We ran r²SCAN on KCrH3 (space group Pm-3m) and found that its magnetic moment is 4.0 μB/formula unit. When Br<sub>6</sub>Li<sub>2</sub>Re (space group No. 162) is calculated with HSE (remark: not the ground state), the magnetic moment is 3.00 μB/formula unit. We ran r²SCAN on Hf<sub>3</sub>N<sub>2</sub>O<sub>4</sub>Sr (space group No. 1) and found that its magnetic moment is 0.00 μB/formula unit. We ran GGA-PBEsol on In<sub>11</sub>S<sub>16</sub> (space group No. 12) and found that its magnetic moment is 0.00 μB/formula unit. We ran r²SCAN+rVV10 on Ti5Co4Pt (space group P4/mmm) (remark: other calculations of this phase find no net moment) and found that its magnetic moment is 3.34 μB/formula unit. We ran r²SCAN on BCdGaO<sub>4</sub> (space group No. 82) and found that its magnetic moment is 0.00 μB/formula unit. When Ba5Zr2P3 (space group I4/mmm) is calculated with r²SCAN, the magnetic moment is 0.00 μB/formula unit. We ran r²SCAN on Co<sub>3</sub>Ni<sub>3</sub>W<sub>2</sub> (space group No. 194) and found that its magnetic moment is 0.03 μB/formula unit. We ran LDA on Ni<sub>5</sub>Pb (space group No. 65) and found that its magnetic moment is 0.00 μB/formula unit. When S<sub>2</sub>TeY<sub>2</sub> (space group No. 71) is calculated with r²SCAN, the magnetic moment is 0.00 μB/formula unit. We ran LDA+U on NaMnAs (space group P4/nmm) and found that its magnetic moment is 0.00 μB/formula unit. When MgO<sub>4</sub>V<sub>3</sub> (space group No. 160) is calculated with r²SCAN+U, the magnetic moment is 0.00 μB/formula unit. We ran r²SCAN+U on Mn3Fe2Ge3O12 (space group Ia-3d) and found that its magnetic moment is 5.0 μB/formula unit. We ran r²SCAN on BaO<sub>4</sub>PdPt (space group No. 62) and found that its magnetic moment is 0.00 μB/formula unit. When CuHf<sub>2</sub>RbTe<sub>5</sub> (space group No. 11) is calculated with r²SCAN, the magnetic moment is 0.00 μB/formula unit. When GaLi<sub>4</sub>O<sub>8</sub>V<sub>3</sub> (space group No. 12) is calculated with PBE+U (remark: another spin order may be lower), the magnetic moment is 2.00 μB/formula unit. When Co2NiPd (space group P21/m) is calculated with GGA-PBEsol (remark: another spin order may be lower), the magnetic moment is 4.4 μB/formula unit. We ran r²SCAN on LaMg5Ni2 (space group Immm) and found that its magnetic moment is 0.00 μB/formula unit. We ran r²SCAN on F<sub>6</sub>MgNaZn (space group No. 102) and found that its magnetic moment is 1.00 μB/formula unit. We ran r²SCAN on In3AlBi4 (space group #215) and found that its magnetic moment is 0.00 μB/formula unit. We ran r²SCAN+rVV10 on BaCs<sub>2</sub>Te<sub>2</sub> (space group No. 164) and found that its magnetic moment is 0.00 μB/formula unit. When VW (space group No. 65) is calculated with r²SCAN, the magnetic moment is 0.00 μB/formula unit. We ran r²SCAN on Ti2CuCd (space group P4/mmm) (remark: the magnetic order is undecided) and found that its magnetic moment is 0.00 μB/formula unit. We ran r²SCAN on Ca4MnTa3N8 (space group R-3m) and found that its magnetic moment is 4.61 μB/formula unit. When F<sub>7</sub>FeGe (space group No. 52) is calculated with r²SCAN+U+rVV10, the magnetic moment is 0.00 μB/formula unit. When NpPt2Ge2 (space group I4/mmm) is calculated with optB86b-vdW (remark: not the ground state), the magnetic moment is 3.90 μB/formula unit. We ran RPBE on Co<sub>3</sub>Fe<sub>2</sub>Pt<sub>3</sub> (space group No. 166) (remark: another spin order may be lower) and found that its magnetic moment is 12.21 μB/formula unit. We ran HSEsol on CrVO4-type O<sub>4</sub>PV (remark: not the ground state) and found that its magnetic moment is 2.00 μB/formula unit. When AlCoNi<sub>5</sub> (space group No. 107) is calculated with r²SCAN (remark: another spin order may be lower), the magnetic moment is 4.52 μB/formula unit. When LaPdH3 (space group Pm-3m) is calculated with r²SCAN, the magnetic moment is 0.00 μB/formula unit. We ran GGA-PBEsol on F<sub>3</sub>RbSn (space group No. 186) and found that its magnetic moment is 0.00 μB/formula unit. We ran LAK on BaMgP<sub>2</sub>Sr (space group No. 36) and found that its magnetic moment is 0.00 μB/formula unit.